{"formula": "tetragonal AmCm(PO₄)₂", "sg": "I-4m2", "xc": "DFT-r2SCAN", "me* [m_e]": 48.00}
{"formula": "tetragonal ordered In₀.₂Al₀.₈P₀.₈As₀.₂", "sg": "I-4", "xc": "v2-sregTM", "remark": "doubtful", "me* [m_e]": 0.34}
{"formula": "monoclinic TlCaPS₄", "sg": "P2₁/m", "xc": "r2SCAN+rVV10", "me* [m_e]": 0.64}
{"formula": "Pb3SnTe4", "sg": "C2/m", "xc": "DFT (LDA)", "remark": "doubtful", "me* [m_e]": 0.11}
{"formula": "Ba4SnTe5", "sg": "I4", "xc": "r2SCAN+rVV10", "me* [m_e]": 0.43}
{"formula": "monoclinic RbBiAuCl₆", "sg": "C2", "xc": "r2SCAN+rVV10", "me* [m_e]": 12.00}
{"formula": "KNaCrO4", "sg": "P3m1", "xc": "DFT-r2SCAN", "me* [m_e]": 8.50}
{"formula": "trigonal Tl₃HgZn₂F₉", "sg": "P-3m1", "xc": "DFT-r2SCAN", "me* [m_e]": 2.40}
{"formula": "Rb2AgF3", "sg": "Immm", "xc": "DFT-r2SCAN", "me* [m_e]": 0.55}
{"formula": "rhombohedral Rb₄PmAc₃O₈", "sg": "R-3m", "xc": "DFT-r2SCAN", "me* [m_e]": 0.45}
{"formula": "trigonal SrMnSeO₆", "sg": "P312", "xc": "r2SCAN+U", "me* [m_e]": 2.50}
{"formula": "Rb2AcPuO6", "sg": "Fm-3m", "xc": "DFT-r2SCAN", "me* [m_e]": 24.00}
{"formula": "monoclinic ordered Sn₀.₅SiGe₁.₅N₄", "sg": "Pm", "xc": "DFT-PBEsol", "me* [m_e]": 0.31}
{"formula": "RaCaScBiO6", "sg": "F-43m", "xc": "WC", "remark": "doubtful", "me* [m_e]": 0.37}
{"formula": "tetragonal K₃NiH₅", "sg": "P4/mbm", "xc": "DFT-r2SCAN", "me* [m_e]": 1.40}
{"formula": "cubic Fe₂HfGe", "sg": "Fm-3m", "xc": "r2SCAN+rVV10, without spin-orbit coupling, over all directions", "me* [m_e]": 1.76}